Within r2SCAN, AmZrO3 in Pnma, No. 62 is found to have a unit cell volume (20 atoms) of 276.0 Å³.
Within HSE06, KMnO4 in Pnna, No. 52 is found to have a unit cell volume (Z = 4) of 431.5 Å³ and a volume per atom of 17.98 Å³.
Within r2SCAN, Zr4Nb2Ga3C3 in C2/c, No. 15 is found to have a unit cell volume (Z = 4) of 766.6 Å³ and a volume per atom of 15.97 Å³.
Within WC, Mg3GeTe4 in I-42m, No. 121 is found to have a unit cell volume (Z = 2) of 547.6 Å³ and a volume per atom of 34.23 Å³.
BaTb2S4 in Pnma, No. 62 was studied in r2SCAN, where its volume of the conventional unit cell equals 728.3 Å³ and its number of atoms in the cell equals 28.
Within r2SCAN, CsYTa2O7 in P4/mmm, No. 123 is found to have a conventional cell volume (11 atoms) of 168.7 Å³.
HfZrGe2O8 in C222, No. 21 was studied in MACE-MPA-0 (machine-learned potential), where its conventional cell volume (24 atoms) equals 306.9 Å³.
Within r2SCAN, La2NiSn6 in Fm-3m, No. 225 is found to have a unit cell volume (Z = 4) of 925.2 Å³.
TaSi in C2/m, No. 12 was studied in r2SCAN, where its unit cell volume (160 atoms) equals 2464 Å³.
NbGaGe in Cmcm was studied in r2SCAN, where its unit cell volume equals 195.5 Å³, its number of formula units Z equals 4 and its volume per atom equals 16.29 Å³.
Nb2GaB in P63/mmc, No. 194 was studied in r2SCAN, where its volume of the conventional unit cell (Z = 2) equals 121.0 Å³.
Within r2SCAN+rVV10, Be4S3O in Amm2, No. 38 is found to have a conventional cell volume (Z = 2) of 204.3 Å³.
SrSi2 in P4132, No. 213 was studied in SevenNet-0 (machine-learned potential), where its cell volume equals 282.9 Å³ and its number of formula units Z equals 4.
ScTi3Mo2C6 in R-3m was studied in r2SCAN, where its cell volume (hexagonal axes, 36 atoms) equals 375.1 Å³.
Within r2SCAN, BaPdPtAs2 in I4/mmm, No. 139 is found to have a unit-cell volume of 422.8 Å³ and a number of formula units Z of 4.
Within r2SCAN, Cu15Si4-type Li15Ge4 is found to have a volume of the unit cell of 1216 Å³ and a number of formula units Z of 4.
Hf2Mn3Fe in R-3m, No. 166 was studied in r2SCAN, where its unit-cell volume (hexagonal axes) equals 274.3 Å³ and its number of atoms in the cell equals 18.
WReS3Te in P3m1, No. 156 was studied in rev-vdW-DF2, where its volume of the unit cell (6 atoms) equals 115.8 Å³.
Within PBEsol, InGa2P2As in Imm2, No. 44 is found to have a volume of the unit cell (12 atoms) of 270.5 Å³ and a volume per atom of 22.54 Å³.
CdV2O6 in Cmce, No. 64 was studied in r2SCAN+rVV10, where its cell volume equals 490.7 Å³ and its number of formula units Z equals 4.
Within r2SCAN, NaCa2Cu3Sb3 in Pmmn, No. 59 is found to have a volume of the unit cell of 406.1 Å³ and a number of formula units Z of 2.
BiGa2O5 in Pc, No. 7 was studied in r2SCAN+rVV10, where its unit-cell volume equals 714.9 Å³ and its number of formula units Z equals 8.
Within PBEsol, Ga4BiSb3 in P-43m, No. 215 is found to have a cell volume (Z = 1) of 234.4 Å³.
Within PBE, rock-salt HfC in Fm-3m, No. 225 is found to have a volume of the conventional unit cell of 100.4 Å³ and a number of atoms in the cell of 8.